CrFe2Zn (Cmmm, No. 65) / r²SCAN + spin-orbit coupling / spin magnetization: 1.10 T